Calculated properties

According to r2SCAN with HSE06 band edges, interstitial Mg in forsterite (Mg2SiO4) (space group Pnma) (in the growth that favours it most) (remark: further charges may be stable) has a midgap formation energy of 1.25 eV. At the r2SCAN+rVV10 level, the (001) facet of Rb2Sb3Te6 (space group C2/m) shows a specific surface energy of 0.31 J m⁻². According to r²SCAN, AgPd2Se4 (space group Fd-3m) has a g(EF) of 0.55 per eV per atom. At the HSE06 level, Sr2ThLi2Se5 (space group C2/m) shows an average electron effective mass of 0.50 mₑ. According to r²SCAN, LiNiPt2 (space group Cmmm) has a magnon bandwidth W of 197 meV. At the r²SCAN level, Hf2ZrO (space group Cc) (remark: metallic, and in good metals electrons carry most of the heat) shows a κe (Wiedemann–Franz, 300 K) of 14 W/mK, a bulk modulus divided by modulus of rigidity of 1.96, a compressional wave velocity of 4.80 km/s, a S-wave velocity VS of 2.64 km/s, a mean sound velocity vm of 2.95 km/s, a T_Debye of 338 K and a theoretical minimum κL of 0.84 W/mK. At the r²SCAN level, La2SnO5 (space group Pnma) shows a mean force-constant self-term for La of 191 N/m, a mean force-constant self-term for Sn of 376 N/m and a mean force-constant self-term for O of 154 N/m. At the r2SCAN+D3(BJ) level, InGaTe3 (space group Cmc21) shows a volume of 32.2 Å³/atom.